DFT results

Calculations on non-crystalline germanium-antimony-selenium (25 at.% Ge, 18 at.% Sb and 57 at.% Se) with r2SCAN+rVV10 (remark: a learned potential made the glass) yield a mean Z*_Ge of 2.26 e, a mean Z*_Sb of 2.61 e and a mean Z*_Se of -1.78 e.
With HSE06, we obtain for the neutral Hf vacancy (V<sub>Hf</sub>) (next to 4 C and 2 N) in Hf<sub>8</sub>C<sub>5</sub>N<sub>3</sub> (R-3m) (32-atom cell, from the pure elements) (remark: doubtful: it includes the strain energy of another functional's geometry) a formation energy E<sub>f</sub> of 7.0 eV.
Calculations on La<sub>2</sub>RhAl<sub>3</sub> (P6<sub>3</sub>/mmc) with r²SCAN yield a lanthanum electric field gradient (V<sub>zz</sub>) of 14.4 ×10²¹ V/m², an electric field gradient asymmetry η at the lanthanum nucleus of 0.00, a size of the La NMR quadrupolar coupling C<sub>Q</sub> of 71.8 MHz, a maximum lanthanum nuclear quadrupole resonance (NQR) frequency of 15.4 MHz, a rhodium electric field gradient (V<sub>zz</sub>) of 0.37 ×10²¹ V/m² and an electric field gradient asymmetry η at the rhodium nucleus of 0.00.
With r²SCAN, we obtain for Ga2SbP (I-42d) a frequency of the most intense Raman mode of 194 cm^-1, a percent of the area under the Raman spectrum due to the strongest band of 32, a scattering efficiency of the strongest Raman-active phonon of 4000 ×10⁻⁹ per cm per sr, a summed Raman efficiency ΣS_i (all peaks) of 13000 ×10⁻⁹ per cm per sr and a mean ε<sub>∞</sub> of 12.23.
Calculations on Y<sub>2</sub>MnInC (P4/mmm) with r²SCAN yield an yttrium electric field gradient (V<sub>zz</sub>) of -15.6 ×10²¹ V/m², an electric field gradient asymmetry η at the yttrium nucleus of 0.17, a manganese electric field gradient (V<sub>zz</sub>) of -14.6 ×10²¹ V/m², an electric field gradient asymmetry η at the manganese nucleus of 0.00, a size of the Mn NMR quadrupolar coupling C<sub>Q</sub> of 116 MHz and a maximum manganese nuclear quadrupole resonance (NQR) frequency of 34.9 MHz.
Calculations on Zr 3d5/2 core-level photoemission in 1T-zirconium diselenide (P-3m1) with HSE06 yield a core-level binding energy referenced to the VBM of 179.45 eV.
Calculations on a F-for-O substitution (F<sub>O</sub>) in Mg<sub>4</sub>Sb<sub>2</sub>O<sub>9</sub> (P-3c1) (site 12g at 0.03 0.35 0.91, in the growth that favours it most) with r2SCAN with HSE06 band edges yield an E<sub>form</sub> at the VBM (q = +1) of -2.13 eV, an E<sub>form</sub> at the VBM (q = 0) of 1.71 eV and an E<sub>form</sub> at the VBM (q = -1) of 5.57 eV.
With r²SCAN, we obtain for AcWO<sub>4</sub>Cl (P2<sub>1</sub>/c) an enthalpy of formation of -2.9 eV/atom.
With PBEsol, we obtain for MgCrGaS<sub>4</sub> (Imma) a calculated widest DOS gap near the Fermi level E<sub>F</sub> of 0.404 eV and a calculated energy separation between the highest filled and lowest empty states of 0.404 eV.
With r²SCAN, we obtain for Ta<sub>5</sub>W (Cmmm) an atomic volume of 18 Å3/atom.
Calculations on Zn2P2S7 (C2) with r²SCAN yield an average on-site IFC (Zn) of 101 N/m, an average on-site IFC (P) of 362 N/m and an average on-site IFC (S) of 164 N/m.
Calculations on SnGe<sub>2</sub>O<sub>6</sub> (P4<sub>2</sub>/mnm) with r²SCAN yield a shear modulus of 126 GPa and an elastic modulus (E) of 320 GPa.